Calculated properties

triclinic chromium indium aluminum antimonide CrIn3Al8Sb12 (P1, no. 1) by r²SCAN+rVV10 -> cell volume V 729.8 Å³, number of atoms in the cell 24
NiPdSn8 (C222) by SevenNet-0 (machine-learned potential) -> cell volume V (20 atoms) 479.9 Å³, volume per atom 23.99 Å³
cubic barium scandium gold oxide Ba2ScAuO6 (Fm-3m, no. 225) by r²SCAN+D3(BJ) -> cell volume V 543.8 Å³, number of formula units Z 4
tetragonal NiAl5 intermetallic (I4/mcm, no. 140) by DFT-PBEsol -> cell volume V 371.2 Å³, number of atoms in the cell 24
orthorhombic vanadium cobalt germanide VCoGe (Pnma, no. 62) by DFT-r2SCAN -> cell volume V 151.0 Å³, number of atoms in the cell 12
InAu2SbBi2 (R3m) by DFT-PBEsol -> cell volume V (hexagonal axes, Z = 3) 474.8 Å³, volume per atom 26.38 Å³
tetragonal CsCdBrCl2 (P4/mmm, no. 123) by DFT-PBEsol -> cell volume V 148.3 Å³, number of atoms in the cell 5
antifluorite lithium telluride by PBE+D3 -> cell volume V 256.0 Å³, number of formula units Z 4, volume per atom 21.33 Å³
orthorhombic platinum antimonide Pt3Sb2 (Ibam, no. 72) by PET-OMAD-S (machine-learned potential) -> cell volume V 378.1 Å³, number of atoms in the cell 20
monoclinic Nb5Fe intermetallic (C2/m, no. 12) by DFT-PBEsol -> cell volume V 194.5 Å³, number of formula units Z 2, volume per atom 16.21 Å³
monoclinic hafnium titanium rhodium silicide Hf3TiRh4Si4 (Cc, no. 9) by PET-OMAD-S (machine-learned potential) -> cell volume V 724.4 Å³, number of formula units Z 4
monoclinic Ag2TaXeF11 (Cm, no. 8) by r²SCAN+rVV10 -> cell volume V (30 atoms) 448.5 Å³, volume per atom 14.95 Å³
hexagonal copper zinc arsenide CuZnAs (P6_3mc, no. 186) by HSEsol -> cell volume V (Z = 2) 104.8 Å³, volume per atom 17.47 Å³
orthorhombic BiCl3 (bismuth chloride) (Pnma, no. 62) by r²SCAN+D4 -> cell volume V (Z = 4) 484.0 Å³
monoclinic cesium silver fluoride CsAgF5 (P2_1, no. 4) by r²SCAN+rVV10 -> cell volume V 242.9 Å³, number of formula units Z 2, volume per atom 17.35 Å³
SrSe2 (C2/c) by PET-MAD-S 1.6 (machine-learned potential) -> cell volume V 353.7 Å³, number of formula units Z 4